Calculated properties

At the PW91 level, WTa3 (space group P4/mmm, no. 123) shows a unit cell volume of 70.73 Å³ and a number of atoms in the cell of 4.

At the r2SCAN meta-GGA level, Ti3NbFe8 (space group R3m, no. 160) shows a unit cell volume (hexagonal axes, Z = 3) of 480.2 Å³ and a volume per atom of 13.34 Å³.

At the r2SCAN meta-GGA level, Mg2Zr2C (space group R-3m) shows a unit cell volume (hexagonal axes, 15 atoms) of 298.4 Å³.

According to GGA-PBEsol, CaAu3Zn3 (space group P6_3/m, no. 176) has a unit cell volume (Z = 2) of 248.5 Å³.